Computed values

CmMnSbO (P4/nmm) | r2SCAN shifted to the HSE06 gap | index of refraction at 589 nm for light polarized perpendicular to the c-axis 3.97 | n_c(589 nm) 4.03